Task: estimate the vdW-DF2 result for Ga2Al2N3P [P3m1].
Answer: unit cell volume (Z = 1) 110.3 Å³

Task: estimate the MACE-MPA-0 (machine-learned potential) result for CuSn5O6 [Cm].
Answer: volume of the unit cell (24 atoms) 476.2 Å³ and volume per atom 19.84 Å³

Q: What does vdW-DF2 give for Mg3PI3 [Pm]?
A: The cell volume V is 254.6 Å³ and the number of formula units Z is 1.

Task: estimate the GGA-PBEsol result for CsKAgInCl6 [P42/mmc].
Answer: volume of the unit cell 554.8 Å³, number of formula units Z 2 and volume per atom 27.74 Å³

Task: estimate the r2SCAN+U result for Rb3CrCl5 [C2/c].
Answer: cell volume 1094 Å³ and number of formula units Z 4

Q: What does PBE+D3+U give for TmAu [Pm-3m]?
A: The unit cell volume (2 atoms) is 45.45 Å³ and the volume per atom is 22.73 Å³.

Q: What does r2SCAN+rVV10 give for SrLa2Se4 [Fd-3m]?
A: The unit-cell volume is 1998 Å³, the number of formula units Z is 8 and the volume per atom is 35.67 Å³.

Task: estimate the r²SCAN result for Zr3In2S6 [C2/m].
Answer: volume of the unit cell (22 atoms) 524.9 Å³ and volume per atom 23.86 Å³